Computed values

Co₉Ta₂Zr (R3̄m)
functional: DFT (r2SCAN)
states at the Fermi level: 1.16 per eV per atom

Cu₈Rh (I4/mmm)
functional: r2SCAN+rVV10
volume: 11.6 Å³ per atom

Sc2Hf3NbN6 (C2/m)
functional: DFT (r2SCAN)
mean Bader charge (Sc): 1.78 e
mean Bader charge (Hf): 2.16 e
mean Bader charge (Nb): 1.60 e
mean Bader charge (N): -1.94 e

NiHgGe₂O₆ (C2/c)
functional: r2SCAN+U
electrons per atom (filled shells, Hg 5d): 9.9
band centre from the valence band top (filled shells, Hg 5d): -4.84 eV
electrons per atom (filled shells, Ni 3d): 8.2
band centre from the valence band top (filled shells, Ni 3d): -2.30 eV
electrons per atom (filled shells, Ge 4s): 0.5
band centre from the valence band top (filled shells, Ge 4s): -7.73 eV

TlAsO4 (Cmcm)
functional: DFT (r2SCAN)
energy above hull: 0.0 meV/atom
cohesive energy: 3.84 eV/atom
density: 6.74 g/cm³
formation energy with spin-orbit coupling: -1.102 eV/atom

SnCo₂Ti₂ (R3̄m)
functional: DFT (r2SCAN)
resistivity times mean free path along worst axis: 17.3 ×10⁻¹⁶ Ω m²
spin polarisation of current: 3 %

CmHTe (P6̄m2)
functional: DFT (r2SCAN)
sizes of spin moments (with spin-orbit coupling, Cm): 6.23 μB

PtRaCl₆ (R3̄m), (0001)-plane biaxial strain: +1.5%, cell clamped out of plane
functional: DFT (r2SCAN)
calculated band gap: 1.85 eV